DFT results

Ba2SrZn9 (space group R-3m)
functional: DFT (r2SCAN)
5d-projected local density of states at the Fermi level per eV per barium atom: 0.88
4d-projected local density of states at the Fermi level per eV per strontium atom: 0.89
3d-projected local density of states at the Fermi level per eV per zinc atom: 0.008

orthorhombic NiSi2 (nickel disilicide) (space group Cmce)
functional: DFT (r2SCAN)
3d-projected local density of states at the Fermi level per eV per nickel atom: 0.36
3p-projected local density of states at the Fermi level per eV per silicon atom: 0.16

Hf3Co6Ga2 (space group Im-3m)
functional: DFT (r2SCAN)
5d-projected local density of states at the Fermi level per eV per hafnium atom: 1.03
3d-projected local density of states at the Fermi level per eV per cobalt atom: 1.19
4s-projected local density of states at the Fermi level per eV per gallium atom: 0.015
4p-projected local density of states at the Fermi level per eV per gallium atom: 0.43

hexagonal Ba2Cu6P3 (space group P-62m)
functional: DFT (r2SCAN)
5d-projected local density of states at the Fermi level per eV per barium atom: 0.19
3d-projected local density of states at the Fermi level per eV per copper atom: 0.033
3p-projected local density of states at the Fermi level per eV per phosphorus atom: 0.085

ZrPtAu (space group I4mm)
functional: DFT (r2SCAN)
4d-projected local density of states at the Fermi level per eV per zirconium atom: 0.54
5d-projected local density of states at the Fermi level per eV per platinum atom: 0.13
5d-projected local density of states at the Fermi level per eV per gold atom: 0.034

tetragonal La5AgSi2 (space group I4/mcm)
functional: DFT (r2SCAN)
5d-projected local density of states at the Fermi level per eV per lanthanum atom: 1.13
4f-projected local density of states at the Fermi level per eV per lanthanum atom: 0.090
4d-projected local density of states at the Fermi level per eV per silver atom: 0.052
3p-projected local density of states at the Fermi level per eV per silicon atom: 0.20

WMoNiB2 (space group Imm2)
functional: DFT (r2SCAN)
5d-projected local density of states at the Fermi level per eV per tungsten atom: 0.44
4d-projected local density of states at the Fermi level per eV per molybdenum atom: 0.58
3d-projected local density of states at the Fermi level per eV per nickel atom: 0.37
2p-projected local density of states at the Fermi level per eV per boron atom: 0.067

orthorhombic Pd8AuBi2 (space group Imm2)
functional: DFT (r2SCAN)
4d-projected local density of states at the Fermi level per eV per palladium atom: 0.43
5d-projected local density of states at the Fermi level per eV per gold atom: 0.15
6s-projected local density of states at the Fermi level per eV per bismuth atom: 0.12
6p-projected local density of states at the Fermi level per eV per bismuth atom: 0.51

monoclinic LaHfSe3 (space group C2/m)
functional: r2SCAN+rVV10
5d-projected local density of states at the Fermi level per eV per lanthanum atom: 0.35
4f-projected local density of states at the Fermi level per eV per lanthanum atom: 0.077
5d-projected local density of states at the Fermi level per eV per hafnium atom: 1.02
4p-projected local density of states at the Fermi level per eV per selenium atom: 0.070

trigonal SrCoIrO6 (space group P312)
functional: r2SCAN+U
4d-projected local density of states at the Fermi level per eV per strontium atom: 0.040
3d-projected local density of states at the Fermi level per eV per cobalt atom: 0.23
5d-projected local density of states at the Fermi level per eV per iridium atom: 0.67
2p-projected local density of states at the Fermi level per eV per oxygen atom: 0.20

monoclinic La4IrPSe2 (space group P2/m)
functional: r2SCAN+rVV10
5d-projected local density of states at the Fermi level per eV per lanthanum atom: 1.13
4f-projected local density of states at the Fermi level per eV per lanthanum atom: 0.097
5d-projected local density of states at the Fermi level per eV per iridium atom: 0.24
3p-projected local density of states at the Fermi level per eV per phosphorus atom: 0.11
4p-projected local density of states at the Fermi level per eV per selenium atom: 0.071

LaYBiTe (space group R3m)
functional: r2SCAN+rVV10
5d-projected local density of states at the Fermi level per eV per lanthanum atom: 0.67
4f-projected local density of states at the Fermi level per eV per lanthanum atom: 0.15
4d-projected local density of states at the Fermi level per eV per yttrium atom: 0.62
6s-projected local density of states at the Fermi level per eV per bismuth atom: 0.003
6p-projected local density of states at the Fermi level per eV per bismuth atom: 0.091
5s-projected local density of states at the Fermi level per eV per tellurium atom: 0.005